## RbCrVS3 in P21/m
r²SCAN results
T$_{CW}$: -805 K

## Bi3Ni18AsS16 in I4/mmm
r²SCAN results
reflectance dip wavelength: 700 nm
reflectance at the local minimum of the reflection spectrum: 53 %

## C12H20N4O12P4 in P-1
r2SCAN+rVV10 results
modulus of rigidity: 8.4 GPa
modulus of elasticity: 22.5 GPa
Poisson's ratio (μ): 0.34
calculated density: 1.81 g/cm^3
bulk modulus of elasticity: 19.8 GPa
Ranganathan–Ostoja-Starzewski anisotropy index: 3.6

## rhombohedral InSiTe in R$\bar{3}$m, indium vacancy ($\mathrm{V_{In}}$)
r2SCAN+rVV10 with HSE06 band edges results
trap level E$_{t}$ − E$_{v}$ (0/1-): 0.17 eV
trap depth E$_{c}$ − E$_{t}$ (0/1-): 0.74 eV

## hexagonal VGe$_{2}$ in P6$_{2}$22, +1.2% biaxial strain parallel to (11$\bar{2}$0)
MACE-MPA-0 (machine-learned potential) results
E(ε) − E(0): 4.510 meV atom⁻¹
half-trace of the in-plane stress tensor (compression negative): 3.961 GPa

## triclinic MgNi$_{2}$AsO$_{6}$ in P1
r2SCAN+U results
stiffness coefficient c$_{24}$: 5.8 GPa
stiffness coefficient c$_{25}$: -14.4 GPa
stiffness coefficient c$_{26}$: -6.1 GPa
stiffness coefficient c$_{34}$: 5.3 GPa
stiffness coefficient c$_{35}$: -3.8 GPa
stiffness coefficient c$_{36}$: 3.3 GPa

## Ba4P2O in Cmce, +1% biaxial strain in the (001) plane
r²SCAN results
remark: doubtful
mean clamped-ion dielectric constant: 6.972
n$_{avg}$ (long-wavelength limit, mean over directions): 2.640

## cubic Ac$_{2}$Sn$_{2}$O$_{7}$ in Fd$\bar{3}$m
r²SCAN results
6d orbital population per Ac atom (occupied states): 1.0
occupied Ac 6d band centre relative to the VBM: -1.99 eV
5f orbital population per Ac atom (occupied states): 0.4
occupied Ac 5f band centre relative to the VBM: -1.70 eV
5s orbital population per Sn atom (occupied states): 0.7
occupied Sn 5s band centre relative to the VBM: -5.68 eV